Rh₂PtCuAl₄ (R-3m, #166); HISS; unit cell volume (hexagonal axes): 318.4 Å³; number of atoms in the cell: 24
CaZn₃In (I4mm, #107); DFT-r2SCAN; unit cell volume (10 atoms): 206.8 Å³; volume per atom: 20.68 Å³
Rb₂LiBi (Cmcm, #63); DFT-r2SCAN; unit cell volume (Z = 4): 665.0 Å³
wurtzite boron arsenide (P6₃mc, #186); revPBE+D3(BJ); unit cell volume (Z = 2): 53.51 Å³
NaLiV2Se4 (C2/m); DFT-HSE06; unit cell volume: 281.1 Å³; number of formula units Z: 2
Pb₃ZnSeTe₃ (P3m1, #156); DFT-r2SCAN; unit cell volume (Z = 1): 314.4 Å³
α-cesium fluorosulfite (Pnma, #62); DFT-PBEsol; unit cell volume (Z = 4): 440.6 Å³
Cu₂CrGeSe₄ (I-42m, #121); DFT-PBEsol; unit cell volume: 345.4 Å³; number of formula units Z: 2; volume per atom: 21.59 Å³
LaCuInGa₂ (Imm2, #44); PET-MAD-S 1.6 (machine-learned potential); unit cell volume: 205.6 Å³; number of formula units Z: 2
CsLuF4 (P21/c); DFT-r2SCAN; unit cell volume: 235.3 Å³; number of atoms in the cell: 12; volume per atom: 19.61 Å³
ScB₃As₄ (P-4m2, #115); DFT-HSE06; unit cell volume (8 atoms): 129.0 Å³
NbRe4N3 (P-6m2); DFT-r2SCAN; unit cell volume (Z = 1): 90.16 Å³